{"compound": "Ni4V2Ge5", "space_group": "Ibam", "system": "+2% uniaxial strain along [100]", "method": "HSE06 hybrid DFT", "computed band-gap energy [eV]": 0.00}
{"compound": "Cu4 In1 La1", "space_group": "Cmmm", "system": "lattice fixed to that of LaPd₄In", "method": "DFT-LDA", "computed band-gap energy [eV]": 0.00}